DFT results

Compound	Space group	Case	Functional	Remark	Result
ordered MoS0.5Se1.5	P3m1, no. 156	+3% biaxial strain in the (0001) plane	r2SCAN+D3(BJ)	without LO-TO splitting	highest-frequency Γ mode without LO–TO splitting 424 cm⁻¹
Cu2HgGeSe2S2	Fmm2, no. 42	-	r2SCAN meta-GGA	-	Bader partial charge averaged over Cu sites 0.49 e; Bader partial charge averaged over Hg sites 0.50 e; Bader partial charge averaged over Ge sites 1.15 e; Bader partial charge averaged over Se sites -0.56 e; Bader partial charge averaged over S sites -0.76 e
Ru2NiAl3	P-3m1, no. 164	-	HSE12s	-	mean atomic volume 12.5 Å³/atom
Ca5Sn2As6	Pbam, no. 55	antisite Sn on the As sublattice, site 4g at 0.13 0.8 0, in the growth that favours it most	r2SCAN+rVV10 with HSE06 band edges	-	formation energy with the Fermi level at midgap 0.80 eV
HgCd2Se2S	Cmc2_1, no. 36	valence-band holes	r2SCAN+SOC	The undoped crystal's own electrons and holes change the coefficient by 10 μV/K or more up to 10¹⁸ per cm³ at 600 K and up to 10¹⁹ at 900 K, and the second set's often at heavier doping and lower temperature too. Those values, of which some even have their sign reversed, hang on the gap, and on giving electrons and holes the same relaxation time. r2SCAN usually makes a gap too narrow. HSE06 gives these bands a gap of 1.11 eV	highest power factor normalised by the relaxation time at 300 K 7.5 ×10¹⁰ W/(m K² s); highest power factor normalised by the relaxation time at 600 K 25 ×10¹⁰ W/(m K² s); highest power factor normalised by the relaxation time at 900 K 44 ×10¹⁰ W/(m K² s)
Rb3Y2PuSe6	C2/m	-	r2SCAN+rVV10	-	Bader partial charge averaged over Rb sites 0.79 e; Bader partial charge averaged over Y sites 1.98 e; Bader partial charge averaged over Pu sites 1.75 e; Bader partial charge averaged over Se sites -1.34 e
Fr2HfTe3O12	R-3m, no. 166	-	r2SCAN meta-GGA	-	number of electrons in occupied 2p states per O atom 5.0; centroid of the occupied O 2p PDOS (E_VBM = 0) -2.19 eV
LiCaBiN2	Pmmm, no. 47	-	r2SCAN meta-GGA	-	mean atomic volume 20.3 Å³/atom
chalcopyrite BeSnAs2	I-42d	Al on Sn's site, in the growth that favours it most	r2SCAN with HSE06 band edges	-	formation energy in the 0 charge state with the Fermi level at the valence band maximum 0.48 eV; formation energy in the -1 charge state with the Fermi level at the valence band maximum 0.51 eV
Fe2CoPt4Cu	P4mm	-	r2SCAN meta-GGA	-	C11 390 GPa; C12 99.4 GPa; C13 177 GPa; C33 294 GPa; C44 106 GPa; C66 51.2 GPa
Sc2(SeO4)3	P2_1/c, no. 14	-	r2SCAN meta-GGA	-	number of electrons in occupied 3d states per Sc atom 1.1; centroid of the occupied Sc 3d PDOS (E_VBM = 0) -3.02 eV; number of electrons in occupied 4p states per Se atom 1.3; centroid of the occupied Se 4p PDOS (E_VBM = 0) -5.33 eV; number of electrons in occupied 2p states per O atom 4.9; centroid of the occupied O 2p PDOS (E_VBM = 0) -2.06 eV
HfS2	P63/mmc	-	r2SCAN+SOC	The undoped crystal's own electrons and holes change the coefficient by 10 μV/K or more up to 10¹⁸ per cm³ at 900 K, and the second set's often at heavier doping and lower temperature too. Those values hang on the gap, and on giving electrons and holes the same relaxation time. r2SCAN usually makes a gap too narrow. HSE06 gives these bands a gap of 1.82 eV	intrinsic Seebeck coefficient at 900 K -127 μV K⁻¹
PtNiGe2	P2_1/m, no. 11	-	HSE06 hybrid DFT	-	DOS within ~0.4 eV of EF 0.261 states/eV per atom
La2CuS4	P21/m	-	r2SCAN meta-GGA	-	imaginary part of the dielectric constant due to interband transitions at 3 eV 3.6; imaginary part of the dielectric constant due to interband transitions at 5 eV 7.7
Ba6Mg7F26	Immm	(123) surface, ending in half a plane of F over F, 2 F, F, half a plane of F and MgF5, from the bulk band edges	HSE06 hybrid DFT	-	surface ionization potential 9.65 eV
Rh3Si	Pnma, no. 62	-	r2SCAN meta-GGA	-	bandwidth of hyperbolic dispersion 0.00 eV; mean ε2 over 800–2500 nm (interband only, no Drude term) 65
AgPtAsS2	Cmc2_1, no. 36	-	r2SCAN+SOC	The undoped crystal's own electrons and holes change the coefficient by 10 μV/K or more up to 10¹⁸ per cm³ at 300 K, up to 10¹⁹ at 600 K and up to 10²⁰ at 900 K, and the second set's often at heavier doping and lower temperature too. Those values, of which some even have their sign reversed, hang on the gap, and on giving electrons and holes the same relaxation time. r2SCAN usually makes a gap too narrow. HSE06 gives these bands a gap of 0.69 eV	intrinsic charge-carrier density (ni, 300 K) 2.2e+17 cm^-3; intrinsic charge-carrier density (ni, 600 K) 5.9e+18 cm^-3; intrinsic charge-carrier density (ni, 900 K) 3e+19 cm^-3
YMn2GeSi	I4mm, no. 107	-	PBEsol+DMFT	-	largest local d moment surviving at long times in the paramagnet 1.988 μB; instantaneous d-shell moment (maximum over sites) 2.642 μB
Li5AlO4	Pbca	Cl on O's site, site 8c at 0.23 0.24 0.75, in the growth that favours it most	r2SCAN with HSE06 band edges	-	formation energy with the Fermi level at midgap 1.06 eV
Sr2GaAlTe5	Cmc2_1, no. 36	-	r2SCAN+rVV10 shifted to the HSE06 gap	-	calculated blueshift of the absorption onset from the bandgap 0.30 eV; photon energy at which the direct absorption coefficient reaches 10 μm⁻¹ 2.34 eV; direct absorption coefficient at 589 nm 4.9 per μm; η_max of an ideal 0.5 μm thick solar cell (direct transitions only) 26.3 %
AuAlS2	P63/mmc	at 600 K	r2SCAN meta-GGA	-	lattice component of thermal conductivity (κl) 7.9 W/m-K; isotopically pure lattice thermal conductivity 7.9 W/m-K; lattice thermal conductivity including grain-boundary scattering (100 nm grains) 5.4 W/m-K; phononic thermal diffusivity 3.8 mm²/s; isochoric volumetric heat capacity 2.06 MJ/(m³ K); mode-heat-capacity-weighted average anharmonic linewidth as a percentage of frequency 3.1
ordered Hf0.25Zr0.75	Pmm2, no. 25	neutral native Zr interstitial, 32-atom cell, Zr-rich	DFT (PBEsol)	-	defect formation energy 2.92 eV
Zn3Ti2O7	Cmc21	-	HSE06 hybrid DFT	-	calculated energy band gap 4.23 eV
Na4Ni7(PO4)6	Cm, no. 8	-	r2SCAN+U	-	energy above hull (E_hull) 2 meV atom⁻¹; crystal density 3.85 g/cc
tetragonal Ba2YCu3O6	P4/mmm, no. 123	at 300 K	r2SCAN meta-GGA	-	lattice thermal conductivity (κl) along [100] 5.3 W/m-K; κL along b 5.3 W/m-K; lattice part of the thermal conductivity along c 1.6 W/m-K
orthorhombic MgSiN2	Pna21	Al on Si's site, in the growth that favours it most	r2SCAN with HSE06 band edges	further charges may be stable	formation energy with the Fermi level at midgap 0.13 eV
Y2Ni4RuGe3	P-4m2, no. 115	-	r2SCAN meta-GGA	metallic, and in good metals electrons carry most of the heat	B/G 2.68; P-wave velocity VP 5.25 km/s; shear sound velocity 2.62 km/s; average elastic wave velocity vm 2.94 km/s; ΘD 349 K; κL,min 0.93 W/m-K
scheelite-type samarium vanadate	-	at 300 K	r2SCAN meta-GGA	-	median phonon MFP for thermal transport 34 nm; v_median of heat-carrying phonons 3.0 km/s; τ_median of heat-conducting phonons 9.3 ps
Al4GeSiAs4	R3m, no. 160	temperature: 300	r2SCAN meta-GGA	-	r2SCAN Boltzmann-transport lattice thermal conductivity κl along the best-conducting direction at 300 K 86.58 W/m-K; average lattice thermal conductivity κL at 300 K without isotope scattering (Boltzmann transport equation, r2SCAN) 86.39 W/m-K; four-phonon (4ph) share of scattering among the phonons responsible for heat transport at 300 K from the Peierls–Boltzmann equation in r2SCAN 15.5 %; phonon MFP at 50% of cumulative κL at 300 K from the Boltzmann transport equation with r2SCAN 385.6 nm; κ_lat along the a axis at 300 K from the phonon Boltzmann equation in r2SCAN 86.58 W/m-K; r2SCAN lattice thermal conductivity κL in the b direction at 300 K from the phonon Boltzmann equation 86.58 W/m-K
Ta5Mn4Rh	P4/mmm, no. 123	-	MACE-MPA-0 (machine-learned potential)	without LO-TO splitting	highest-frequency Γ mode without LO–TO splitting 255 cm⁻¹
CdAl2SnN4	Pmn2_1, no. 31	-	r2SCAN+rVV10	-	mean atomic volume 12.7 Å³/atom
sodium germanate	Cmc2_1, no. 36	-	r2SCAN meta-GGA	-	ferroelectric switching barrier (upper bound) 79.1 meV atom⁻¹; upper bound to the double-well depth of the polar distortion 79.1 meV atom⁻¹; nonpolar reference energy per atom above the polar state 79.1 meV atom⁻¹